First-principles data

compound & symmetry & theory & ΔH_mix relative to RaMgPH (P3m1) and RaMgSbH (P3m1) [meV atom⁻¹] \\
\hline
Ra₄Mg₄SbP₃H₄ & P3m1, trigonal & r2SCAN & 7.850 \\